Calculated properties

HSE06 gives Mg2PN3 [Cmc21] an electron band mass of 0.40 m₀. PBEsol with spin–orbit coupling gives BaIrIn2 [Cmcm] a λep of 0.43, a relative contribution of the three lowest phonon branches to λ of 31 %, a critical temperature for superconductivity of 0.27 K, an anisotropic superconducting transition temperature of 0.31 K, a McMillan Tc of 0.32 K and an Allen–Dynes Tc of 0.32 K. TPSS gives Hf2Pt6B [Fm-3m] a mean density of states in a window of roughly ±0.2 eV centred on EF of 0.984 states/eV per atom. r²SCAN predicts that a neutral Ti vacancy (next to 8 Pd and 4 Ti) in Ti4VPd3 [P4/mmm] (periodic cell with 32 atoms) has a mean density of states in a window of roughly ±0.4 eV centred on EF of 1.037 states/eV per atom.